## spinel MnSc₂Se₄
r2SCAN+rVV10 results
unit cell volume: 1357 Å³
number of atoms in the cell: 56
volume per atom: 24.24 Å³

## monoclinic SrCa₄MgO₆ (C2/m)
HSE results
unit cell volume (24 atoms): 328.7 Å³
volume per atom: 13.70 Å³

## monoclinic RhCo₂Pt₂ (C2/m)
MACE-MPA-0 (machine-learned potential) results
unit cell volume: 137.7 Å³
number of formula units Z: 2

## rhombohedral CuInBr₄ (R3̄m)
MACE-MPA-0 (machine-learned potential) results
unit cell volume (hexagonal axes, Z = 3): 539.8 Å³

## rhombohedral PbCdTe₂ (R3̄m)
GGA-PBE results
unit cell volume (hexagonal axes): 380.2 Å³
number of formula units Z: 3
volume per atom: 31.68 Å³

## tetragonal IrNi₂ZnB (P4/mmm)
GGA-PBEsol results
unit cell volume (5 atoms): 57.70 Å³
volume per atom: 11.54 Å³

## tetragonal Zr₄N₅ (I4/m)
r²SCAN results
unit cell volume: 235.1 Å³
number of formula units Z: 2
volume per atom: 13.06 Å³

## δ-niobium mononitride
r²SCAN results
unit cell volume (8 atoms): 85.60 Å³

## Bi3W2SbO12 (P1)
r²SCAN results
unit cell volume: 250.0 Å³
number of formula units Z: 1

## orthorhombic TiBrF₃ (Cmc2₁)
rev-vdW-DF2 results
unit cell volume (20 atoms): 372.0 Å³

## orthorhombic ordered RuGe₀.₅Si₀.₅ (Pmn2₁)
PET-OMat-S (machine-learned potential) results
unit cell volume: 114.6 Å³
number of atoms in the cell: 8

## trigonal Nb₂MoSe₂Te₄ (P3m1)
rev-vdW-DF2 results
unit cell volume: 227.2 Å³
number of atoms in the cell: 9

## CdHgZnS3 (Imm2)
Stillinger-Weber (force field) results
unit cell volume: 277.2 Å³
number of atoms in the cell: 12
volume per atom: 23.10 Å³

## HgZn4S2Te3 (Cm)
Stillinger-Weber (force field) results
unit cell volume (20 atoms): 515.3 Å³

## orthorhombic potassium ruthenate (Pnma)
r2SCAN+rVV10 results
unit cell volume (Z = 4): 483.8 Å³

## cubic Mg₆Co₁₆Si₇ (Fm3̄m)
r²SCAN results
unit cell volume (Z = 4): 1418 Å³
volume per atom: 12.22 Å³

## Cs2KTlF6 (Fm-3m)
r²SCAN results
unit cell volume (Z = 4): 828.8 Å³

## fluorite-type purple gold
GGA-PBEsol results
unit cell volume: 217.3 Å³
number of formula units Z: 4

## rhombohedral CoAl₃O₆ (R3̄)
r2SCAN+U results
unit cell volume (hexagonal axes, 60 atoms): 511.2 Å³

## cubic Li₂PdIn (F4̄3m)
GGA-PBE results
unit cell volume: 263.5 Å³
number of atoms in the cell: 16

## tetragonal SnPbSeTe (P4/mmm)
PET-OMat-S (machine-learned potential) results
unit cell volume (4 atoms): 127.4 Å³

## rhombohedral Li₃Pt₂ (R3̄m)
GGA-PBE results
unit cell volume (hexagonal axes): 219.8 Å³
number of formula units Z: 3

## InAl7As8 (Pmm2)
r²SCAN results
unit cell volume (16 atoms): 375.9 Å³
volume per atom: 23.49 Å³

## Cu5Te2F (P21/c)
r2SCAN+rVV10 results
unit cell volume (Z = 8): 1077 Å³

## monoclinic In₂GaAlO₆ (Cm)
GGA-PBE results
unit cell volume (20 atoms): 241.5 Å³
volume per atom: 12.08 Å³

## CaZr4N5 (Immm)
r²SCAN results
unit cell volume (20 atoms): 247.8 Å³
volume per atom: 12.39 Å³

## orthorhombic SrCaAgF₅ (Cmcm)
r²SCAN results
unit cell volume (Z = 20): 2333 Å³
volume per atom: 14.58 Å³

## orthorhombic Ba₂BiInSe₅ (Cmc2₁)
revTPSS results
unit cell volume (Z = 4): 1099 Å³

## cubic HfAuIn (F4̄3m)
GGA-PBEsol results
unit cell volume (12 atoms): 261.0 Å³

## tetragonal MgAu (I4₁/amd)
r²SCAN results
unit cell volume (8 atoms): 138.9 Å³
volume per atom: 17.36 Å³

## rhombohedral Li₃LuO₃ (R3̄c)
r²SCAN results
unit cell volume (hexagonal axes): 487.2 Å³
number of formula units Z: 6
volume per atom: 11.60 Å³

## In2GeSiO7 (Cm)
GGA-PBE results
unit cell volume: 285.6 Å³
number of atoms in the cell: 22
volume per atom: 12.98 Å³